r2SCAN+D3(BJ) predicts that BiSbSTeSe [Cm, #8] has a formation energy of -0.29 eV per atom.